{"compound": "Cu3Zn", "space_group": "Imm2", "method": "DFT (r2SCAN)", "width of the hyperbolic region [eV]": 0.00, "avg. Im ε_inter for λ from 800 to 2500 nm": 25}
{"compound": "glassy hafnium lanthanum aluminum oxide (La/(Hf+La+Al) = 0.2, Al/(Hf+La+Al) = 0.08)", "method": "r2SCAN+rVV10", "remark": "a learned potential made the glass", "volumetric mass density [g/cm³]": 8.289, "Young's modulus (Y) [GPa]": 136.720, "average number of nearest neighbors per cation": 6.373, "average bond length d_avg [Å]": 2.187, "formation energy per atom [eV atom⁻¹]": -3.718}